Calculated properties

hexagonal CdMgO2 [P63/mmc] by PBEsol+U => unit-cell volume 124.6 Å³, number of atoms in the cell 8
V5Pd [Cmmm] by SOGGA11 => unit cell volume (12 atoms) 171.6 Å³, volume per atom 14.30 Å³
triclinic Bi3AsO7 [P-1] by DFT (PBE) => unit cell volume 324.7 Å³, number of formula units Z 2, volume per atom 14.76 Å³
tetragonal BaMn2As2 [I4/mmm] by SCAN => cell volume V (10 atoms) 229.7 Å³
hexagonal ZrMoP [P-62m] by r2SCAN meta-GGA => unit cell volume (9 atoms) 143.6 Å³
α-Ca by r2SCAN meta-GGA => unit-cell volume 172.5 Å³, number of atoms in the cell 4
CuAl5S8 thiospinel by r2SCAN meta-GGA => conventional cell volume 986.7 Å³, number of atoms in the cell 56
Hf2MnPt9 [I4/mmm] by DFT (PBEsol) (remark: not the ground state) => conventional cell volume (Z = 4) 741.4 Å³